GFN1-xTB (tight binding) gives WMo$_2$S$_2$Se$_4$ (P3m1, #156) (remark: doubtful: it relaxed to a cell whose proportions differ from the given one's by over 8%) a volume of the conventional unit cell of 172.4 Å³ and a number of atoms in the cell of 9.